Calculated properties

BLYP predicts that NbW2Mo in F-43m has a cell volume V of 273.0 Å³, a number of atoms in the cell of 16 and a volume per atom of 17.06 Å³.

SOGGA gives MgLa2TiO6 in R-3 a cell volume V (hexagonal axes) of 356.2 Å³ and a number of formula units Z of 3.

DFT (PBEsol) gives Rb2GeBr4 in I4/mmm a cell volume V (Z = 2) of 503.0 Å³.

PET-MAD-S 1.6 (machine-learned potential) predicts that BaClBr in P4/nmm has a cell volume V (6 atoms) of 213.7 Å³ and a volume per atom of 35.61 Å³.

DFT (PBEsol) predicts that Cs2HgBr3Cl in Cm (remark: doubtful: it relaxed to a cell whose proportions differ from the given one's by over 8%) has a cell volume V of 518.9 Å³ and a number of formula units Z of 2.

AM05 gives face-centered cubic Pd a cell volume V (4 atoms) of 58.28 Å³.

DFT (PBE) gives tantalum hafnium vanadium silicide (Ta3Hf4VSi8) in Pmm2 a cell volume V of 266.8 Å³ and a number of atoms in the cell of 16.

PBEsol+D3 gives NaAg3C2O6 in P-3m1 a cell volume V (12 atoms) of 151.2 Å³ and a volume per atom of 12.60 Å³.

hybrid DFT (HSE06) predicts that intermetallic FeCoPd4Ni5 in Cm (remark: doubtful: the cells may be in different spin or electronic states, so their differences needn't come from the stated change) has a cell volume V (Z = 2) of 290.2 Å³.

DFT (r2SCAN) predicts that ordered BeGe0.5Si0.5As2 in I-4 has a cell volume V (16 atoms) of 309.6 Å³.

DFT (r2SCAN) gives dysprosium gallium oxide (DyGaO3) in Ia-3 a cell volume V of 1954 Å³ and a number of formula units Z of 32.

DFT (PBE) predicts that cadmium mercury telluride (Cd3HgTe4) in P-43m has a cell volume V of 295.3 Å³ and a number of formula units Z of 1.

r2SCAN+rVV10 gives sodium barium bromide (Na2Ba5Br12) in C2/m a cell volume V (38 atoms) of 1412 Å³ and a volume per atom of 37.17 Å³.

r2SCAN+U predicts that nickel niobium molybdenum oxide (Ni8Nb15MoO48) in P1 has a cell volume V of 805.0 Å³ and a number of atoms in the cell of 72.

WC gives niobium oxide (NbO2) in I4_1/amd a cell volume V of 140.2 Å³, a number of formula units Z of 4 and a volume per atom of 11.68 Å³.

PBE+D3(BJ) gives Bi3SbO4Br4 in I4mm a cell volume V of 496.0 Å³ and a number of formula units Z of 2.

DFT (LDA) predicts that K2SiH6 in P-3m1 has a cell volume V (Z = 1) of 99.70 Å³.

r2SCAN+U predicts that nickel fluoride (NiF) in Cmmm has a cell volume V (4 atoms) of 44.56 Å³ and a volume per atom of 11.14 Å³.

DFT (PBE) predicts that erbium copper silicide (Er2CuSi3) in Fmmm has a cell volume V (Z = 8) of 877.4 Å³.

r2SCAN+rVV10 gives Cs2Ca2BiAs in P4mm a cell volume V (6 atoms) of 241.4 Å³ and a volume per atom of 40.23 Å³.

DFT (PBEsol) gives PbAs2O6 in P-31m a cell volume V of 115.2 Å³ and a number of formula units Z of 1.

DFT (PBEsol) predicts that intermetallic Y2VCo2 in Immm has a cell volume V of 175.0 Å³ and a number of atoms in the cell of 10.

PET-OMat-S (machine-learned potential) gives Ni2GeSi in Pmc2_1 a cell volume V of 103.1 Å³ and a number of formula units Z of 2.

DFT (PBEsol) gives FeCu2Al4 in I4/mmm a cell volume V (14 atoms) of 191.6 Å³.